First-principles data

With GGA-PBE, we obtain for Zn₃CdSSeTe₂ (space group Pmm2, #25) a unit-cell volume (8 atoms) of 216.5 Å³ and a volume per atom of 27.06 Å³.

Calculations on monoclinic NbSc$_{2}$CsS$_{4}$ (space group P2/c) with r²SCAN+rVV10 yield a unit cell volume of 339.5 Å³, a number of atoms in the cell of 16 and a volume per atom of 21.22 Å³.

Calculations on ZrNiAl3 (space group P21/m) with r2SCAN meta-GGA yield a unit cell volume of 158.1 Å³, a number of atoms in the cell of 10 and a volume per atom of 15.81 Å³.

With GGA-PBEsol, we obtain for tetragonal PbRuBa$_{2}$S$_{6}$ (space group P4/mmm) a unit cell volume of 244.4 Å³ and a number of atoms in the cell of 10.

Calculations on trigonal Zn$_{2}$Cu$_{2}$LaMg (space group P$\bar{3}$m1) with HSE06 hybrid DFT yield a conventional cell volume of 115.3 Å³ and a number of atoms in the cell of 6.

With GGA-PBEsol, we obtain for monoclinic Ga$_{2}$B$_{4}$N$_{3}$P$_{3}$ (space group Cm) a volume of the conventional unit cell (24 atoms) of 320.2 Å³.

Calculations on tetragonal ZrGeO$_{4}$ (space group I$\bar{4}$m2) with SCAN yield a unit cell volume of 149.4 Å³ and a number of formula units Z of 2.

With r2SCAN meta-GGA, we obtain for MgCd3S3Te (space group P3m1) a cell volume V of 432.7 Å³ and a number of formula units Z of 2.

With GGA-PBEsol, we obtain for orthorhombic GaAgTe$_{2}$ (space group Amm2) a cell volume V (32 atoms) of 969.1 Å³.

Calculations on cubic ZnCo$_{2}$V (space group Fm$\bar{3}$m) with TM yield a cell volume (Z = 4) of 182.1 Å³ and a volume per atom of 11.38 Å³.

Calculations on orthorhombic K$_{6}$Cl$_{5}$I (space group Cmmm) with GGA-PBEsol yield a unit-cell volume (24 atoms) of 779.0 Å³.

Calculations on LiSr2AuO4 (space group P4/mmm) with SG4 yield a conventional cell volume of 110.0 Å³ and a number of atoms in the cell of 8.

With GGA-PBEsol, we obtain for orthorhombic NiIrMnTa (space group Pmmm) a unit cell volume (Z = 1) of 52.57 Å³.

Calculations on BaMg2Bi2 (space group Fmmm) with GGA-PBEsol yield a unit cell volume of 628.1 Å³, a number of formula units Z of 4 and a volume per atom of 31.40 Å³.

Calculations on tetragonal HfScY (space group I4mm) with optB88-vdW yield a cell volume V (6 atoms) of 152.0 Å³.

Calculations on orthorhombic MoCr$_{2}$Si (space group Ama2) with MACE-MPA-0 (machine-learned potential) yield a volume of the unit cell (Z = 4) of 201.6 Å³.

With MACE-MPA-0 (machine-learned potential), we obtain for orthorhombic NbYO$_{4}$ (space group Cmmm) a unit cell volume (Z = 2) of 165.2 Å³.

Calculations on tetragonal Mn$_{2}$BeTeF$_{4}$ (space group P$\bar{4}$) with r²SCAN+U yield a cell volume of 168.2 Å³ and a number of formula units Z of 1.

With GGA-PBEsol, we obtain for triclinic TiZnLi$_{2}$H$_{8}$ (space group P$\bar{1}$) a unit cell volume of 196.3 Å³, a number of atoms in the cell of 24 and a volume per atom of 8.180 Å³.

With r2SCAN meta-GGA, we obtain for monteponite (CdO) a unit cell volume (8 atoms) of 104.2 Å³.

With SevenNet-l3i5+D3(BJ) (machine-learned potential), we obtain for rhombohedral HfCaO$_{3}$ (space group R$\bar{3}$) a volume of the conventional unit cell (hexagonal axes, Z = 6) of 405.1 Å³.

Calculations on trigonal AlInCu$_{2}$S$_{4}$ (space group P$\bar{3}$m1) with GGA-PBE yield a volume of the unit cell of 169.3 Å³ and a number of formula units Z of 1.

With r2SCAN meta-GGA, we obtain for orthorhombic Nb$_{3}$Ag$_{2}$S$_{6}$ (space group Cmc2$_{1}$) a unit cell volume (Z = 4) of 859.8 Å³.

With r2SCAN meta-GGA, we obtain for trigonal PdTiTe$_{4}$ (space group P$\bar{3}$m1) a volume of the unit cell of 166.2 Å³, a number of atoms in the cell of 6 and a volume per atom of 27.70 Å³.